DFT (r2SCAN) run on CaCu2S2 (space group Pnma) finished: main component Vzz of the EFG tensor at Ca = -1.80 ×10²¹ V/m², EFG asymmetry parameter η at the Ca site = 0.24, size of the Ca NMR quadrupolar coupling CQ = 1.77 MHz, maximum calcium nuclear quadrupole resonance (NQR) frequency = 0.378 MHz
DFT (r2SCAN) run on CaCl3F12 (space group R3c) finished: main component Vzz of the EFG tensor at Ca = 0.98 ×10²¹ V/m², EFG asymmetry parameter η at the Ca site = 0.00, size of the Ca NMR quadrupolar coupling CQ = 0.964 MHz, maximum calcium nuclear quadrupole resonance (NQR) frequency = 0.207 MHz, main component Vzz of the EFG tensor at Cl = -64.6 ×10²¹ V/m², EFG asymmetry parameter η at the Cl site = 0.04
DFT (r2SCAN) run on rhombohedral Ca₄Ag₂ZnIn (space group R-3m) finished: main component Vzz of the EFG tensor at In = 0.45 ×10²¹ V/m², EFG asymmetry parameter η at the In site = 0.00, size of the In NMR quadrupolar coupling CQ = 8.36 MHz, maximum indium nuclear quadrupole resonance (NQR) frequency = 1.39 MHz
DFT (r2SCAN) run on orthorhombic YPdAg (space group Cmcm) finished: main component Vzz of the EFG tensor at Ag = 10.1 ×10²¹ V/m², EFG asymmetry parameter η at the Ag site = 0.23
DFT (r2SCAN) run on tetragonal Nb₂Si (space group I4/mcm) finished: main component Vzz of the EFG tensor at Nb = -2.31 ×10²¹ V/m², EFG asymmetry parameter η at the Nb site = 0.63, size of the Nb NMR quadrupolar coupling CQ = 17.9 MHz, maximum niobium nuclear quadrupole resonance (NQR) frequency = 2.88 MHz, main component Vzz of the EFG tensor at Si = 4.31 ×10²¹ V/m², EFG asymmetry parameter η at the Si site = 0.00
DFT (r2SCAN) run on orthorhombic SrYAuSi₃ (space group Fmmm) finished: main component Vzz of the EFG tensor at Sr = 1.45 ×10²¹ V/m², EFG asymmetry parameter η at the Sr site = 0.02, size of the Sr NMR quadrupolar coupling CQ = 10.7 MHz, maximum strontium nuclear quadrupole resonance (NQR) frequency = 1.78 MHz, main component Vzz of the EFG tensor at Y = -2.21 ×10²¹ V/m², EFG asymmetry parameter η at the Y site = 0.41
DFT (r2SCAN) run on monoclinic SrPdSi (space group P2₁/c) finished: main component Vzz of the EFG tensor at Sr = 2.20 ×10²¹ V/m², EFG asymmetry parameter η at the Sr site = 0.94, size of the Sr NMR quadrupolar coupling CQ = 16.2 MHz, maximum strontium nuclear quadrupole resonance (NQR) frequency = 2.49 MHz, main component Vzz of the EFG tensor at Pd = 11.0 ×10²¹ V/m², EFG asymmetry parameter η at the Pd site = 0.41
r²SCAN+rVV10 run on rhombohedral K₃Bi₃SnS₈ (space group R-3m) finished: main component Vzz of the EFG tensor at K = -1.99 ×10²¹ V/m², EFG asymmetry parameter η at the K site = 0.03, size of the K NMR quadrupolar coupling CQ = 2.91 MHz, maximum potassium nuclear quadrupole resonance (NQR) frequency = 1.45 MHz, main component Vzz of the EFG tensor at Bi = 3.62 ×10²¹ V/m², EFG asymmetry parameter η at the Bi site = 0.67